Calculated properties

| compound | symmetry | system | method | remark | result | experimental value |
|---|---|---|---|---|---|---|
| LiSr2CeSe4 | P2/m | - | r²SCAN+rVV10 | - | effective mass of holes in the b direction 37 m₀ | - |
| (10-12) Tc3Th5 surface | P6_3/mcm, No. 193 | - | r²SCAN+rVV10 | - | work function φ 3.1 eV | - |
| CuP2O6 | C2/c | - | r²SCAN | - | 46 component of the elastic stiffness tensor in Voigt notation 25.1 GPa | - |
| YbPrSe3 | Cmcm, No. 63 | - | HSE | 4f levels left out | calculated E_g 1.1 eV | - |
| Pb5Si3 | Amm2 | - | r²SCAN | - | electronic DOS in a window of about ±0.2 eV centered on the Fermi energy 0.421 states/eV per atom | - |
| CuBa2O3 | Immm, No. 71 | - | r²SCAN+rVV10 | - | calculated smallest direct gap 1.03 eV | - |
| Mg2Hf | I4/mmm | - | r²SCAN | - | plasma frequency 3.95 eV; rms electron group velocity at E_F 5.49 ×10⁵ m/s; product of electrical resistivity ρ and carrier mean free path λ 18.8 ×10⁻¹⁶ Ω m²; minimum plasma frequency 2.10 eV; Drude plasma energy (maximum over directions) 4.60 eV; ρλ along the most favorable axis 14.2 ×10⁻¹⁶ Ω m² | - |
| TcAg6Cl12 | R-3, No. 148 | - | HSE | - | calculated smallest direct gap 0.20 eV | - |
| CuFe2Rh3S8 | R3m | - | r²SCAN | - | effective mass of conduction electrons within the a–b plane 2.5 m₀; electron mass parallel to the c-axis 1.5 m₀ | - |
| InSr4Ge3 | Pmm2, No. 25 | - | r²SCAN | - | average Sr Bader charge 1.32 e; average In Bader charge -1.10 e; average Ge Bader charge -1.40 e | - |
| spinel dimagnesium silicate | - | - | HSE | - | calculated E_g 7.0 eV | Mg2SiO4 (forsterite, Pnma): band gap 7.8 eV |
| ordered GaMo0.5W0.5O4F | P-4m2, No. 115 | ε_[100] = -0.8%, uniaxial | GGA-PBEsol | - | calculated E_g 3.2 eV | - |
| C12H15CuN3O5 | P-1 | - | r²SCAN+rVV10 | - | electron effective mass at 18° from [1−10] 19 m₀ | - |
| ordered Rb1.5Na0.5TeO3 | P-3m1, No. 164 | - | r²SCAN | - | energy offset between the first and second valence bands 0.00 eV | - |
| Ag3AsO4 | P-43n | - | r²SCAN | has imaginary modes; may be too low, without LO-TO splitting | phonon cut-off frequency ν_max 784 cm^-1 | - |
| (123) In11Sr3 surface | Immm, No. 71 | outermost layer In, subsurface In and 2 In | r²SCAN | - | tensile surface stress τ averaged over in-plane directions 1.0 N/m | - |